With HSE, we obtain for n-type conduction in tetragonal double perovskite barium holmium tantalate a peak relaxation-time-normalized power factor at 300 K of 24 ×10¹⁰ W/(m K² s), a peak relaxation-time-normalized power factor at 600 K of 64 ×10¹⁰ W/(m K² s) and a peak relaxation-time-normalized power factor at 900 K of 100 ×10¹⁰ W/(m K² s). With HSE06+D3, we obtain for a neutral Se monovacancy in triclinic ReWTaSe6 [P1, #1] a M_tot(with vacancy) − M_tot(pristine) of 0.00 μ_B.